Calculated properties

With r2SCAN+D3(BJ)+SOC, we obtain for AgAuGa2Se4 in P2/m a hole effective mass (harmonic mean over directions) of 0.611 m0 and an alloy formation enthalpy from the P42/m parent compounds AuGaSe2 and AgGaSe2 of 1.441 meV per atom.

With r²SCAN, we obtain for KLaSn2O6 in I-42m ((001) plane strained biaxially by -1%) (remark: doubtful) a hole effective mass (harmonic mean over directions) of 1.498 m0.

Calculations on Mg5BeNiO8 in Immm with GGA-PBEsol (remark: doubtful) yield a hole effective mass (harmonic mean over directions) of 3.248 m0.

Calculations on Sc2S2Te in Immm with GGA-PBEsol yield a hole effective mass (harmonic mean over directions) of 0.249 m0, a Voigt–Reuss–Hill shear modulus of 32.23 GPa, an E_VRH of 80.49 GPa, a polycrystalline Poisson's ratio ν (Hill average) of 0.249 and an aggregate compressional wave velocity V_P of 4.987 km s⁻¹.